Calculated properties

| compound | symmetry | method | result |
|---|---|---|---|
| K2Ti2O3S2 | C2/m, no. 12 | r2SCAN+rVV10 | volume of the conventional unit cell 340.0 Å³; number of formula units Z 2 |
| AgCu6In | P-6m2, no. 187 | r²SCAN | volume of the unit cell (Z = 1) 107.4 Å³ |